{"formula": "MnTiMoO₆", "sg": "P4₂nm, No. 102", "xc": "r2SCAN+U", "EFG Vzz (Mn) [×10²¹ V/m²]": 4.92, "EFG asymmetry parameter η at the Mn site": 0.17, "Mn NQCC (absolute value) [MHz]": 39.2, "highest Mn NQR frequency [MHz]": 11.7, "EFG Vzz (Ti) [×10²¹ V/m²]": -4.61, "EFG asymmetry parameter η at the Ti site": 0.63}
{"formula": "Y₂ZnGa₅", "sg": "I4mm, No. 107", "xc": "r²SCAN", "EFG Vzz (Y) [×10²¹ V/m²]": 0.83, "EFG asymmetry parameter η at the Y site": 0.18, "EFG Vzz (Zn) [×10²¹ V/m²]": 5.08, "EFG asymmetry parameter η at the Zn site": 0.00, "Zn NQCC (absolute value) [MHz]": 15.0, "highest Zn NQR frequency [MHz]": 4.49}
{"formula": "YZnInTe3", "sg": "P21/m", "xc": "r2SCAN+rVV10", "EFG Vzz (In) [×10²¹ V/m²]": 2.34, "EFG asymmetry parameter η at the In site": 0.15, "In NQCC (absolute value) [MHz]": 43.7, "highest In NQR frequency [MHz]": 7.27}
{"formula": "Mg₂Ag₇Sn₂Bi", "sg": "Cmmm, No. 65", "xc": "r²SCAN", "EFG Vzz (Bi) [×10²¹ V/m²]": -13.1, "EFG asymmetry parameter η at the Bi site": 0.25, "Bi NQCC (absolute value) [MHz]": 133, "highest Bi NQR frequency [MHz]": 22.1}
{"formula": "CaPtAu3", "sg": "Cmcm", "xc": "r²SCAN", "EFG Vzz (Ca) [×10²¹ V/m²]": 2.76, "EFG asymmetry parameter η at the Ca site": 0.60, "Ca NQCC (absolute value) [MHz]": 2.72, "highest Ca NQR frequency [MHz]": 0.561}
{"formula": "Ag₂Al₂GeS₆", "sg": "C2/m, No. 12", "xc": "r²SCAN", "EFG Vzz (Ag) [×10²¹ V/m²]": -19.2, "EFG asymmetry parameter η at the Ag site": 0.12, "EFG Vzz (Al) [×10²¹ V/m²]": 1.08, "EFG asymmetry parameter η at the Al site": 0.10, "Al NQCC (absolute value) [MHz]": 3.83, "highest Al NQR frequency [MHz]": 1.15}
{"formula": "PtSnSe4", "sg": "P2/m", "xc": "r2SCAN+rVV10", "EFG Vzz (Sn) [×10²¹ V/m²]": -4.90, "EFG asymmetry parameter η at the Sn site": 0.52}
{"formula": "NaAlH3BP2O10", "sg": "C2/c", "xc": "r²SCAN", "EFG Vzz (P) [×10²¹ V/m²]": 3.21, "EFG asymmetry parameter η at the P site": 0.51}